Calculated properties

crystal & symmetry & functional & result \\
\hline
Cu₂SrBaS₃ & P2₁2₁2₁ & DFT (r2SCAN) & conventional cell volume 633.9 Å³; number of formula units Z 4; volume per atom 22.64 Å³ \\
RhCa₃C₄ & C2/m & DFT (r2SCAN) & conventional cell volume (16 atoms) 256.6 Å³; volume per atom 16.04 Å³ \\
Li₂RbCsTe₂ & P4mm & DFT-LDA & conventional cell volume 186.8 Å³; number of formula units Z 1 \\
PdV₅ & Cmmm & hybrid DFT (HSE06) & conventional cell volume (Z = 2) 159.0 Å³; volume per atom 13.25 Å³ \\
cubic perovskite potassium lead tribromide & - & revPBE+D3(BJ) & conventional cell volume 205.9 Å³; number of formula units Z 1 \\
chalcopyrite CdSiAs2 & I-42d & PET-MAD-S 1.6+D3(BJ) (machine-learned potential) & conventional cell volume (Z = 4) 377.0 Å³; volume per atom 23.56 Å³ \\
Zn₂Tl₃Cs₂F₉ & I4/mmm & r²SCAN+rVV10 & conventional cell volume (32 atoms) 573.1 Å³ \\
LiAg3O2 & R-3m & r²SCAN+D3(BJ)-ATM & conventional cell volume (hexagonal axes, Z = 3) 287.7 Å³; volume per atom 15.98 Å³ \\
Ba3CdN2O & P4/mmm & SevenNet-0 (machine-learned potential) & conventional cell volume (7 atoms) 169.2 Å³ \\
chalcopyrite copper gallium disulfide & - & hybrid DFT (HSE06) & conventional cell volume (Z = 4) 303.2 Å³ \\
Sn₂Ge₄SiC & Fmm2 & DFT (PBEsol) & conventional cell volume 696.3 Å³; number of atoms in the cell 32; volume per atom 21.76 Å³ \\
TiTaCr4 & F-43m & DFT (PBEsol) & conventional cell volume (Z = 4) 316.7 Å³ \\